DFT results

| Crystal | Symmetry | Functional | Result |
|---|---|---|---|
| PtSbS | P213 | DFT (r2SCAN) | unit cell volume 243.6 Å³; number of atoms in the cell 12; volume per atom 20.30 Å³ |
| IrSnTe4 | C2/m | PET-MAD-S 1.6 (machine-learned potential) | unit cell volume (Z = 2) 338.6 Å³ |